First-principles data

PBEsol gives Ti₂CoNiSi₂ (titanium cobalt nickel silicide) in #160 a unit-cell volume (hexagonal axes) of 257.6 Å³ and a number of formula units Z of 3.
HSE06 predicts that intermetallic Mn₂FeCoAl₈ in #139 (remark: doubtful) has a unit-cell volume (Z = 2) of 310.0 Å³.
PBE gives La₂GeI₂ in #164 a unit-cell volume of 206.6 Å³ and a number of atoms in the cell of 5.
PBEsol gives BaSiCl₄F₂ in #139 a unit-cell volume of 463.2 Å³ and a number of atoms in the cell of 16.
r2SCAN predicts that Li₈Ca₃ZnF₁₆ (lithium calcium zinc fluoride) in #129 has a unit-cell volume of 575.7 Å³, a number of atoms in the cell of 56 and a volume per atom of 10.28 Å³.
N12 gives Al₂BAs₃ in #156 a unit-cell volume (Z = 1) of 116.0 Å³.
PBEsol predicts that magnesium sulfide in #186 has a unit-cell volume of 722.2 Å³ and a number of formula units Z of 16.
r2SCAN gives Sn₃GeSe₄ in #139 a unit-cell volume of 832.1 Å³ and a number of formula units Z of 4.
PBEsol gives intermetallic Nb₃Mo₃AgAl in #146 a unit-cell volume (hexagonal axes, Z = 3) of 387.8 Å³ and a volume per atom of 16.16 Å³.
MACE-MPA-0 (machine-learned potential) predicts that Zn₂Nb₈C₄AsP in #44 has a unit-cell volume of 465.4 Å³ and a number of atoms in the cell of 32.
PET-OMat-S (machine-learned potential) predicts that NbVN₂ (niobium vanadium nitride) in #156 has a unit-cell volume of 48.73 Å³ and a number of formula units Z of 1.
SG4 predicts that HfZr3GeSi in C2 has a unit-cell volume of 228.2 Å³ and a number of formula units Z of 2.
r2SCAN+rVV10 predicts that Hg₄PbS₃Se₂ in #44 has a unit-cell volume (20 atoms) of 573.0 Å³ and a volume per atom of 28.65 Å³.
r2SCAN predicts that CsRbLi₂I₄ (cesium rubidium lithium iodide) in #44 has a unit-cell volume of 666.6 Å³ and a number of formula units Z of 2.
r2SCAN+rVV10 predicts that NbTeBr₃ in #13 has a unit-cell volume of 595.6 Å³ and a number of formula units Z of 4.
PBEsol predicts that α-quartz silica in #154 has a unit-cell volume (Z = 3) of 116.1 Å³ and a volume per atom of 12.90 Å³.
PET-OMat-S (machine-learned potential) predicts that Cd₄ZnS₂Te₃ in #8 has a unit-cell volume of 614.4 Å³, a number of atoms in the cell of 20 and a volume per atom of 30.72 Å³.
r2SCAN predicts that calcium gallate in #63 has a unit-cell volume (Z = 4) of 289.9 Å³.
PET-OMat-S+D3(BJ) (machine-learned potential) predicts that Li₂TaNbO₆ (lithium tantalum niobium oxide) in #107 has a unit-cell volume of 253.3 Å³ and a number of formula units Z of 2.
r2SCAN predicts that Sc3Ga5O12 in Ia-3d has a unit-cell volume (160 atoms) of 1707 Å³ and a volume per atom of 10.67 Å³.
r2SCAN gives Fe₅Co₄Ge₃O₁₆ in #5 a unit-cell volume (56 atoms) of 577.4 Å³.
PET-OMat-S (machine-learned potential) gives AlB₃N₄ in #215 a unit-cell volume (Z = 1) of 56.69 Å³.
r2SCAN+rVV10 predicts that SmBiMoO₅ (samarium bismuth molybdenum oxide) in #2 has a unit-cell volume of 477.1 Å³ and a number of atoms in the cell of 32.
PBEsol predicts that ScSiIO₆ in #149 has a unit-cell volume (9 atoms) of 96.03 Å³ and a volume per atom of 10.67 Å³.